Calculated properties

hybrid DFT (HSE06) gives TiNb₂Al (P4₂/mmc) a cell volume V (8 atoms) of 135.6 Å³.

optB86b-vdW gives RbCsZn₂P₂ (P3̄m1) a cell volume V of 161.9 Å³, a number of formula units Z of 1 and a volume per atom of 26.98 Å³.

r2SCAN+rVV10 predicts that SrYTe2 (R-3m) has a cell volume V (hexagonal axes, 12 atoms) of 387.4 Å³.

DFT (r2SCAN) gives Na₃TmBi₂S₆ (C2/m) a cell volume V of 557.8 Å³ and a number of atoms in the cell of 24.